Formula; Symmetry; Case; Functional; Remark; Result
PtRu2O6; P-3m1; -; r2SCAN; -; "gap slope with pressure -0.8 meV/GPa; calculated gap slope with log volume 0.13 eV; calculated least direct gap slope with log volume 0.13 eV; log moment slope with log volume 0.70; hydrostatic bulk modulus 168 GPa"
rhombohedral LaRbSe2; R-3m, rhombohedral; 300 K; r²SCAN+rVV10; -; "frequency below which heat is carried in 100 nm grains (50%) 59 cm-1; frequency below which heat is carried in 100 nm grains (90%) 134 cm-1"
tetragonal TaMnCuO6; P4_2nm, tetragonal; -; r²SCAN+U; -; "electron density of states mass 17 m_e; effective density of conduction states at 300 K 1.7e+21 per cm³; distance to the next conduction band of its spin 0.00 eV; hole mass 1.9 m_e; hole density of states mass 1.8 m_e; effective density of valence states at 300 K 6.2e+19 per cm³"
hexagonal CrN2; P-6m2, hexagonal; -; r2SCAN; -; "shear modulus 253 GPa; Young's modulus 610 GPa"
Nb4N5 on Ge(111); -; -; r²SCAN with HSE06 band edges; this method failed its lab check; "electron barrier 0.59 eV; hole barrier 0.07 eV"
hexagonal SnTiScC; P6_3mc, hexagonal; -; r2SCAN; -; "reflectance (450 nm) 46 %; reflectance (550 nm) 51 %; reflectance (633 nm) 54 %; reflectance (650 nm) 54 %"
trigonal CGe9Si2; P3m1, trigonal; -; r2SCAN; -; volume 20.5 Å³/atom
tetragonal AlCoFe2; P4/nmm, tetragonal; (1 0 0) facet; r2SCAN; on (100), O next to Al and Co, H to Co and Fe; energy of H2O's fragments side by side in r2SCAN -1.50 eV
cubic Mn3Si; Fm-3m, cubic; lithium substituting for silicon, 1 out of 8; PBEsol+DMFT; -; "largest lasting moment of a d shell in the paramagnet 2.781 μB; largest instantaneous moment of a d shell 3.120 μB"
Th2Ru6C5; P4/mbm; -; r2SCAN; -; "field gradient Vzz (Th) -12.3 ×10²¹ V/m²; field gradient's asymmetry (Th) 0.27; quadrupole coupling size (Th) 926 MHz; highest NQR line (Th) 274 MHz"
KHS; P21/m; -; r2SCAN; -; "shortest distance from H to its first shell of neighbours 1.345 Å; longest distance from H to its first shell of neighbours 1.345 Å"
monoclinic Zn6Ir3Mg2; C2/m, monoclinic; neutral vacancy on the iridium sublattice (next to 1 Ir, 3 Mg and 8 Zn), 33-atom simulation cell; LDA; -; density of states within about 0.4 eV of the Fermi level 0.378 states/eV per atom
FeCo3; P4/mmm; -; r2SCAN; -; net magnetic moment 2.14 μB/atom
trigonal MnTlKF6; P-31c, trigonal; -; r²SCAN+U; -; "sizes of spin moments (with spin-orbit coupling, Mn) 4.27 μB; net spin moment (with spin-orbit coupling) 5.00 μB per formula unit"
monoclinic Tl2CsBS3; P2_1/m, monoclinic; -; r²SCAN+rVV10; -; "electrons per atom (filled shells, S 3p) 4.6; band centre from the valence band top (filled shells, S 3p) -2.12 eV"
orthorhombic C6H6AgClO4; Cmcm, orthorhombic; -; r²SCAN+rVV10; -; "bulk over shear modulus 2.43; longitudinal sound speed 3.66 km/s; transverse sound speed 1.88 km/s; mean sound speed 2.11 km/s; Debye temperature 293 K; minimum lattice thermal conductivity 0.90 W/(m K)"